TlScF4 in C2/c | r2SCAN | conventional cell volume 393.1 Å³ | number of atoms in the cell 24 | volume per atom 16.38 Å³
Pb2SnSTe2 in Imm2 | rev-vdW-DF2 | cell volume (12 atoms) 390.8 Å³
TaRuZn2 in Fm-3m | MACE-MPA-0 (machine-learned potential) | conventional cell volume (Z = 4) 235.8 Å³
Ti4Ru2RhBi2 in I4/mmm | r2SCAN | unit-cell volume 337.0 Å³ | number of formula units Z 2 | volume per atom 18.72 Å³
Ga2(BO3)F3 in R32 | r2SCAN | unit cell volume (hexagonal axes, 27 atoms) 256.0 Å³
NaCaMnTiSi2O8F in P21/c | r2SCAN+U | unit-cell volume 703.2 Å³ | number of atoms in the cell 60
rock-salt potassium chloride in Fm-3m | r2SCAN | volume of the unit cell 248.1 Å³ | number of formula units Z 4
ordered Hf0.75Ti0.25N in Cmmm | r2SCAN | unit cell volume 178.3 Å³ | number of atoms in the cell 16 | volume per atom 11.14 Å³